Calculations on Ba₂CuAsO (P2₁/m) with r2SCAN meta-GGA yield a cell volume (10 atoms) of 246.1 Å³.
With SevenNet-l3i5 (machine-learned potential), we obtain for LaIrAl (P-62m) a unit cell volume (Z = 3) of 190.1 Å³.